We ran rev-vdW-DF2 on δ′-LiAl<sub>3</sub> and found that its elastic modulus C<sub>33</sub> is 132 GPa, its elastic modulus C<sub>44</sub> is 37.6 GPa and its elastic modulus C<sub>66</sub> is 37.6 GPa.
When Na<sub>3</sub>BiSc<sub>2</sub>Se<sub>6</sub> (#12) is calculated with r2SCAN shifted to the HSE06 gap + SOC, the long-wavelength refractive index is 2.67, the clamped-ion dielectric permittivity ε(∞) is 7.11, the n at 589 nm is 2.97, the static electronic birefringence is 0.256, the birefringence Δn at 589 nm is 0.396 and the Abbe no. is 5.2.
We ran r2SCAN+rVV10+SOC on ordered IrSnSe<sub>0.5</sub>S<sub>0.5</sub> (#7) ((010) plane strained biaxially by +1.2%) and found that its m<sub>e</sub>* is 1.69 m0.
When Ba<sub>3</sub>Pd<sub>4</sub>As<sub>4</sub> (#47) is calculated with r²SCAN, the bare Drude plasma energy is 3.14 eV, the smallest principal Drude plasma energy ħω_p is 2.67 eV, the energy of the lowest plasmon mode is 12.09 eV, the solar absorptance of an opaque sample is 58 %, the daylight transmittance of a 10 nm film is 45 % and the width of the hyperbolic frequency range is 0.00 eV.
When a Ti<sub>2</sub>Te(101) slab (#139) (13.0-Å-thick slab) is calculated with mBEEF, the mean density of states in a window of roughly ±0.2 eV centred on E<sub>F</sub> is 1.168 states/eV per atom.
When Sc2ZrCoPd8 (P4/mmm) is calculated with r²SCAN, the shear modulus μ is 74 GPa and the Young's modulus (Y) is 192 GPa.
We ran r²SCAN on Sc2AlSi (Amm2) and found that its perceptual lightness L* is 73, its color coordinate a* is 0.00, its CIELAB b* is 1 and its chroma C* is 1.
When Ba<sub>2</sub>AuP (#225) is calculated with r2SCAN+rVV10, the energy offset between the first and second valence bands is 0.62 eV.
We ran LDA on HfRuIrGa (#216) and found that its softest optical mode frequency at q = 0 (negative if unstable) is 172.2 cm⁻¹.
When Sr<sub>2</sub>(SeO<sub>4</sub>)F<sub>2</sub> (#15) (temp. 300 K) is calculated with r²SCAN, the κ<sub>L</sub>,a is 1.9 W/(m K), the lattice thermal conductivity along the b axis is 2.0 W/(m K) and the κ<sub>L</sub> along c is 2.3 W/(m K).
When ordered Mg<sub>0.25</sub>Zn<sub>0.75</sub>O (#8) is calculated with r²SCAN (remark: signs depend on the cell's orientation), the e<sub>11</sub> is -0.62 C/m2, the e<sub>12</sub> is 0.57 C/m2, the e<sub>13</sub> is -0.04 C/m2, the e<sub>15</sub> is -0.86 C/m2, the e<sub>24</sub> is 0.22 C/m2 and the e<sub>26</sub> is 0.43 C/m2.
When a PbS(110)/InVO<sub>4</sub>(001) stack is calculated with r2SCAN+rVV10 with HSE06 band edges, the hole barrier from PbS into InVO<sub>4</sub> is 3.39 eV.
When La<sub>2</sub>Cu<sub>2</sub>O<sub>5</sub> (#84) is calculated with r²SCAN, the ω<sub>max</sub> is 570 cm⁻¹, the phonon band center is 286 cm⁻¹, the Debye temperature θ<sub>D</sub> from the average phonon frequency is 548 K, the maximum phonon gap is 0 cm⁻¹, the zero-point vibrational energy (ZPVE) is 53.1 meV/atom and the heat capacity per unit mass at constant volume and 298 K is 0.387 J/g·K.
Experiment gives Ba2BiInS5 (Cmc21) a band gap of 1.55 eV. We ran r2SCAN+rVV10 with independent particles and HSE06's gap, where absorption reaches 1 per μm on Ba<sub>2</sub>BiInS<sub>5</sub> (#36) (r2SCAN+rVV10 optimized structure) (remark: by direct transitions alone, 0.58 eV above the indirect gap) and found that its calculated optical gap E<sub>opt</sub> is 2.86 eV.
When ZnAlPS (#160) is calculated with PBEsol, the softest optical mode frequency at q = 0 (negative if unstable) is 84.89 cm⁻¹, the one-third of the trace of the high-frequency dielectric tensor is 7.139 and the directionally averaged long-wavelength refractive index is 2.672.
We ran r2SCAN+rVV10 on MgGeN<sub>2</sub>(010) deposited on BiGaO<sub>3</sub>(001) and found that its ideal work of separation is 2.11 J/m², its shortest interatomic distance across the interface is 1.84 Å and its interfacial dipole energy is -0.63 eV.
When Co<sub>5</sub>Mn<sub>3</sub>O<sub>16</sub> (#8) is calculated with r2SCAN+U shifted to the HSE06 gap, the long-wavelength refractive index is 2.91, the clamped-ion dielectric permittivity ε(∞) is 8.47, the n at 589 nm is 3.51, the static electronic birefringence is 0.170, the birefringence Δn at 589 nm is 0.383 and the lowest photon energy with direct absorption coefficient α<sub>dir</sub> ≥ 1 μm⁻¹ is 2.18 eV.
We ran r2SCAN+rVV10 on BaMg<sub>2</sub>As<sub>2</sub> (#70) and found that its energy above the ground-state hull is 68 meV/atom, its atomisation energy per atom is 3.48 eV atom⁻¹ and its crystal density is 4.11 g/cm³.
In the lab, Hf (hexagonal, P63/mmc) shows a resistivity of 32 μΩ cm (single crystal, in the basal plane, 273 K) and a resistivity of 32.7 μΩ cm (single crystal, along c, 273 K). We ran r²SCAN on Hf (P63/mmc) and found that its resistivity at 300 K with current parallel to a is 46 μΩ-cm and its c-axis resistivity at 300 K is 76 μΩ-cm.
We ran HSE06 on Ca on Al's site next to Sc on Al's site in wurtzite AlN (P63mc) and found that its association energy (energy cost of separating the pair) for (Ca<sub>Al</sub>–Sc<sub>Al</sub>)<sup>+1</sup> from Ca<sub>Al</sub><sup>+1</sup> + Sc<sub>Al</sub><sup>0</sup> is -0.02 eV, its association energy (energy cost of separating the pair) for (Ca<sub>Al</sub>–Sc<sub>Al</sub>)<sup>0</sup> from Ca<sub>Al</sub><sup>0</sup> + Sc<sub>Al</sub><sup>0</sup> is -0.02 eV and its association energy (energy cost of separating the pair) for (Ca<sub>Al</sub>–Sc<sub>Al</sub>)<sup>-1</sup> from Ca<sub>Al</sub><sup>-1</sup> + Sc<sub>Al</sub><sup>0</sup> is 0.00 eV.
We ran r²SCAN on BiAlO<sub>3</sub> (#54) (temp. 300 K) and found that its a-axis lattice thermal conductivity of a single 100 nm grain is 4.6 W/(m K), its lattice thermal conductivity along the b axis within a single 100 nm grain is 3.4 W/(m K) and its κ<sub>L</sub> along c in a single 100 nm grain is 1.9 W/(m K).
When a Ca<sub>2</sub>GaNbO<sub>6</sub>(110) slab (#12) (terminated by a half-occupied layer of Ga over O, from the bulk band edges) is calculated with HSE06, the VBM depth below vacuum is 6.57 eV.
When the O 1s core level of Y<sub>6</sub>WO<sub>12</sub> (#148) is calculated with HSE06, the VBM-referenced binding energy (BE) is 526.25 eV.
When melt-quenched amorphous SiTiAlO<sub>x</sub> (Si:Ti:Al = 70:21:9) is calculated with r2SCAN+rVV10 (remark: a learned potential made the glass; this method failed its lab check; its conductivities tend to be low), the κ<sub>AF</sub>(100 K) is 0.449 W/(m K), the κ<sub>AF</sub>(150 K) is 0.618 W/(m K), the κ<sub>AF</sub>(200 K) is 0.733 W/(m K), the κ<sub>AF</sub>(250 K) is 0.817 W/(m K), the κ<sub>AF</sub>(400 K) is 0.966 W/(m K) and the κ<sub>AF</sub>(500 K) is 1.02 W/(m K).